[DFT-r2SCAN] CdGaSbSe (space group R3m, no. 160): unit cell volume (hexagonal axes) = 346.5 Å³, number of atoms in the cell = 12, volume per atom = 28.87 Å³
[rVV10] Zr4Te4SSe3 (space group Cm, no. 8): unit cell volume = 689.7 Å³, number of atoms in the cell = 24
[DFT-HSE06] BaYLiS3 (space group P2_1/m, no. 11): unit cell volume (12 atoms) = 295.4 Å³
[MS-B86bl] PdAuSb4 (space group P4/mmm, no. 123): unit cell volume (6 atoms) = 148.8 Å³
[DFT-PBEsol] orthorhombic LaGaO3 (space group Pnma): unit cell volume (Z = 4) = 235.2 Å³
[DFT (LDA)] Ag2ZnTiTe4 (space group I-4, no. 82): unit cell volume (16 atoms) = 466.5 Å³
[r2SCAN+D3(BJ)-ATM] Pd4Cu3Sn2 (space group C2/m): unit cell volume (Z = 2) = 267.0 Å³
[PET-OMAD-S (machine-learned potential)] Mg3S2Se (space group Immm, no. 71): unit cell volume (Z = 2) = 220.0 Å³
[r2SCAN+D3(BJ)] Bi2H2ClI3 (space group P3m1, no. 156): unit cell volume (Z = 1) = 210.7 Å³
[DFT-PBEsol] Sc2YAlN4 (space group P3m1, no. 156): unit cell volume (Z = 1) = 109.2 Å³
[DFT-r2SCAN] Fr3MoH8 (space group I-42m, no. 121): unit cell volume = 448.1 Å³, number of formula units Z = 2, volume per atom = 18.67 Å³
[DFT (LDA)] chalcopyrite AgGaSe2 (space group I-42d, no. 122): unit cell volume (Z = 4) = 378.0 Å³
[DFT-r2SCAN] Co3GeO6 (space group R3): unit cell volume (hexagonal axes, Z = 3) = 281.7 Å³, volume per atom = 9.390 Å³
[PET-MAD-S 1.6 (machine-learned potential)] Rb2Si3Te5 (space group C2/m, no. 12): unit cell volume = 694.8 Å³, number of atoms in the cell = 20, volume per atom = 34.74 Å³
[MACE-MPA-0 (machine-learned potential)] CdZn3Se3Te (space group R3m, no. 160): unit cell volume (hexagonal axes, 24 atoms) = 641.7 Å³, volume per atom = 26.74 Å³
[r2SCAN+SOC] Ti2SnN (space group P63/mmc): unit cell volume = 115.7 Å³, number of atoms in the cell = 8
[DFT-r2SCAN] SrCoIrGe2 (space group I-4m2, no. 119): unit cell volume (10 atoms) = 183.8 Å³
[r2SCAN+rVV10] GdBi17Sb6Se36 (space group Pm, no. 6): unit cell volume = 1743 Å³, number of formula units Z = 1
[PBE+D3(BJ)] WReS2Se2 (space group P3m1): unit cell volume (12 atoms) = 217.7 Å³
[DFT-HSE06] Ag2Sn (space group Cmcm, no. 63): unit cell volume = 239.7 Å³, number of formula units Z = 4
[DFT-r2SCAN] Sr3Pd7In2 (space group R-3m): unit cell volume (hexagonal axes, Z = 3) = 747.0 Å³
[r2SCAN+rVV10] C7H5CuN4S (space group P2_1/c, no. 14): unit cell volume (72 atoms) = 787.7 Å³, volume per atom = 10.94 Å³
[DFT-r2SCAN] InGaBN3 (space group Imm2, no. 44): unit cell volume (Z = 2) = 126.4 Å³, volume per atom = 10.53 Å³
[DFT-r2SCAN] Hf2In5 (space group P4/mbm, no. 127): unit cell volume (Z = 2) = 324.9 Å³